Simulation summary

* SmZrF7 [P21]: r2SCAN distance between the nearest zirconium and fluorine atoms 2.01 Å, distance between the nearest samarium and fluorine atoms 2.23 Å
* VZnGa [P4/nmm]: r2SCAN closest V–V contact distance 2.62 Å, distance between the nearest vanadium and gallium atoms 2.63 Å, distance between the nearest zinc and gallium atoms 2.69 Å
* CsDy(SO4)2 [P-3]: r2SCAN distance between the nearest sulfur and oxygen atoms 1.45 Å, distance between the nearest dysprosium and oxygen atoms 2.23 Å, distance between the nearest cesium and oxygen atoms 3.25 Å
* RbAg2SbSe4 [I-42m]: r2SCAN+rVV10 distance between the nearest antimony and selenium atoms 2.50 Å, distance between the nearest silver and selenium atoms 2.71 Å, distance between the nearest rubidium and selenium atoms 3.37 Å
* AcMgH5 [Cmcm]: r2SCAN distance between the nearest magnesium and hydrogen atoms 1.91 Å, distance between the nearest actinium and hydrogen atoms 2.55 Å
* Ca4LaS5 [I4/mmm]: r2SCAN distance between the nearest calcium and sulfur atoms 2.83 Å, distance between the nearest lanthanum and sulfur atoms 2.87 Å
* MgAu5Ge [P4/mmm]: r2SCAN distance between the nearest gold and germanium atoms 2.65 Å, closest Au–Au contact distance 2.90 Å, distance between the nearest magnesium and gold atoms 2.90 Å
* Mg3Sn4 [R-3m]: r2SCAN distance between the nearest magnesium and tin atoms 2.98 Å